{"formula": "NaBaP", "sg": "P-62m, no. 189", "xc": "r²SCAN+rVV10", "unit-cell volume [Å³]": 252.5, "number of formula units Z": 3, "volume per atom [Å³]": 28.06}
{"formula": "NiWO4", "sg": "P21/c", "xc": "r²SCAN+U", "unit-cell volume [Å³]": 131.0, "number of formula units Z": 2}
{"formula": "In3P2As", "sg": "P-3m1, no. 164", "xc": "PBEsol", "unit-cell volume [Å³]": 126.6, "number of formula units Z": 1}
{"formula": "Ga2GeSiO7", "sg": "Cm, no. 8", "xc": "PBEsol", "unit-cell volume [Å³]": 242.8, "number of formula units Z": 2, "volume per atom [Å³]": 11.04}
{"formula": "CuAgB2Se4", "sg": "P-1, no. 2", "xc": "PBEsol", "unit-cell volume (Z = 1) [Å³]": 151.4}
{"formula": "Heusler TaCo2Al", "xc": "WC", "unit-cell volume (16 atoms) [Å³]": 205.8}
{"formula": "Rb3MgPd2F9", "sg": "P4/mmm, no. 123", "xc": "r²SCAN", "unit-cell volume [Å³]": 227.0, "number of formula units Z": 1}
{"formula": "Ag2SI4", "sg": "I4/m", "xc": "r²SCAN", "unit-cell volume (Z = 2) [Å³]": 487.3}
{"formula": "Cu2ZnGa2Se5", "sg": "Cm, no. 8", "xc": "PBEsol", "unit-cell volume [Å³]": 434.8, "number of atoms in the cell": 20}
{"formula": "Ga4As", "sg": "P-3m1, no. 164", "xc": "r²SCAN", "unit-cell volume (10 atoms) [Å³]": 221.8}
{"formula": "Ag2CrO4", "sg": "Pnma, no. 62", "xc": "revPBE", "remark": "it relaxed far from the starting structure", "unit-cell volume (28 atoms) [Å³]": 670.3}
{"formula": "LaPtAuPb2", "sg": "P4/nmm, no. 129", "xc": "r²SCAN", "unit-cell volume (Z = 2) [Å³]": 253.6}